Within r2SCAN, Ru3Sr4O12 in Pmn2_1 is found to have a net moment m per formula unit of 2.37 Bohr magnetons.
Within PBE, Au3PS4 in Pmn2_1 is found to have a magnetic moment of 0.00 μB/formula unit.
Within r2SCAN, Ti3AsSe3 in P63/m is found to have a magnetic moment of 0.89 μB per formula unit.
Within rev-vdW-DF2, PdO2 in Pnma is found to have a total spin moment per formula unit of 0.00 μB.
ScSbS3 in Pnma was studied in r2SCAN, where its total magnetic moment equals 0.00 μB/formula unit.
GdYSeS in R3m was studied in r2SCAN, where its magnetic moment per formula unit equals 0.00 μB.
TiFeF8 in P-1 was studied in r²SCAN+U+rVV10, where its total magnetic moment equals 0.00 μB/formula unit.
InGeSe3 in P-31m was studied in HSE06, where its net moment equals 0.00 μB/formula unit.
Within r2SCAN, Mg2Ag2SiO5 in Cc is found to have a total magnetic moment of 0.00 μB/formula unit.
Within r²SCAN+U, Co7PbF16 in I422 is found to have a M_tot of 3.00 μB per formula unit.
MoGaF6 in R-3 was studied in r²SCAN+U, where its total spin moment per formula unit equals 3.00 μB.
SnMoO4 in I41md was studied in SCAN (remark: not the ground state), where its net magnetic moment equals 2.00 μB/formula unit.